Computed values

r²SCAN+U gives Na2Ti3Cl8 [C2/m] a vibrational entropy (50 K) of 44 J/(mol K), a vibrational entropy (100 K) of 144 J/(mol K), a vibrational entropy (200 K) of 317 J/(mol K), a vibrational entropy (298 K) of 434 J/(mol K), a vibrational entropy (600 K) of 654 J/(mol K) and a vibrational entropy (1000 K) of 818 J/(mol K). r2SCAN predicts that SiPN3 [Cc] has a vibrational entropy (50 K) of 1.0 J/(mol K), a vibrational entropy (100 K) of 6.0 J/(mol K), a vibrational entropy (200 K) of 25.5 J/(mol K), a vibrational entropy (298 K) of 47.5 J/(mol K), a vibrational entropy (600 K) of 106.5 J/(mol K) and a vibrational entropy (1000 K) of 162.0 J/(mol K). r²SCAN+rVV10 gives CsPdCl3 [Ibam] a vibrational entropy (50 K) of 45.0 J/(mol K), a vibrational entropy (100 K) of 94.5 J/(mol K), a vibrational entropy (200 K) of 163.0 J/(mol K), a vibrational entropy (298 K) of 208.5 J/(mol K), a vibrational entropy (600 K) of 293.0 J/(mol K) and a vibrational entropy (1000 K) of 356.0 J/(mol K). r²SCAN+U predicts that GaMoF6 [R-3] has a vibrational entropy (50 K) of 11.2 J/(mol K), a vibrational entropy (100 K) of 44.0 J/(mol K), a vibrational entropy (200 K) of 116.8 J/(mol K), a vibrational entropy (298 K) of 176.8 J/(mol K), a vibrational entropy (600 K) of 301.6 J/(mol K) and a vibrational entropy (1000 K) of 400.0 J/(mol K).